rock-salt ScN (space group Fm-3m); rev-vdW-DF2; unit cell volume (8 atoms): 90.40 Å³
Cu2HgSnSe2S2 (space group #5); r²SCAN+rVV10; unit-cell volume (16 atoms): 361.6 Å³
Mg4GeBr4 (space group P-43m); PET-OMat-S (machine-learned potential); cell volume V (9 atoms): 273.2 Å³
FeAuBi4 (space group P2/m); BEEF-vdW; cell volume V: 167.6 Å³; number of atoms in the cell: 6
CaCuAl (space group #189); r²SCAN; volume of the conventional unit cell (9 atoms): 177.8 Å³
Ra2GdAg5S6 (space group #12); r²SCAN; cell volume V (Z = 2): 675.1 Å³
CdZn2O3 (space group #5); PBE; unit-cell volume (Z = 4): 329.4 Å³
Ba5SSe4 (space group #71); r²SCAN; volume of the unit cell: 719.1 Å³; number of formula units Z: 2
Bi3Te2Se (space group #164); r²SCAN; volume of the unit cell: 416.3 Å³; number of atoms in the cell: 12; volume per atom: 34.69 Å³
WSiP3 (space group #160); r²SCAN; cell volume (hexagonal axes): 549.6 Å³; number of atoms in the cell: 30; volume per atom: 18.32 Å³
rock-salt SrO (space group Fm-3m); PBE+D3; volume of the unit cell: 138.0 Å³; number of formula units Z: 4; volume per atom: 17.25 Å³
germanium monosulfide (space group #63); r²SCAN+D4; conventional cell volume (64 atoms): 1573 Å³; volume per atom: 24.58 Å³
MnFePt3Ni3 (space group #47); PBEsol; unit-cell volume: 101.4 Å³; number of atoms in the cell: 8
Mg4Ge3Se5Te2 (space group R3m); PBEsol; unit cell volume (hexagonal axes): 939.3 Å³; number of formula units Z: 3
InGaAlP3 (space group #156); GFN1-xTB (tight binding); unit cell volume (6 atoms): 139.3 Å³; volume per atom: 23.21 Å³
Ca2PbZrO6 (space group #14); r²SCAN; volume of the unit cell: 265.0 Å³; number of atoms in the cell: 20; volume per atom: 13.25 Å³